Calculated properties

compound	functional	assured DOS mass m_d* for holes from HSE06 [m_e]	HSE06 electron effective mass along the lightest direction [m_e]	HSE06 electron effective mass along the heaviest direction [m_e]	smallest HSE06-calculated vertical energy difference between the electron band and the next band near the CB edge [eV]	smallest vertical energy difference, up to 5 eV, between the electron band and the next band near the conduction band edge in HSE06 [eV]	heavier-carrier mean m* from HSE06 [m_e]
β-KBiSe2	HSE06	10.31	0.17	1.52	1.71	1.71	1.44